Crystal, Space group, Functional, Result
BiInO₄, Cmmm, HSE06, "HSE06 Fermi surface complexity factor for electrons 1; HSE06 electron effective mass along the lightest direction 0.13 m_e; HSE06 electron effective mass along the heaviest direction 0.20 m_e; assured Fermi surface complexity factor for electrons from HSE06 1; assured m*_DOS,e (HSE06) 0.15 m_e"
MgIn2GeN4, I-42m, HSE06, "HSE06 Fermi surface complexity factor for electrons 1; HSE06 electron effective mass along the lightest direction 0.17 m_e; HSE06 electron effective mass along the heaviest direction 0.19 m_e; smallest HSE06 direct gap between the first and second conduction bands near the band edge 2.6 eV; assured Fermi surface complexity factor for electrons from HSE06 1; assured m*_DOS,e (HSE06) 0.17 m_e"
In₅P₃S₃, Cm, HSE06, "HSE06 Fermi surface complexity factor for electrons 0.9; HSE06 electron effective mass along the lightest direction 0.15 m_e; HSE06 electron effective mass along the heaviest direction 0.18 m_e; smallest HSE06 direct gap between the first and second conduction bands near the band edge 0.87 eV; assured Fermi surface complexity factor for electrons from HSE06 0.9; assured m*_DOS,e (HSE06) 0.16 m_e"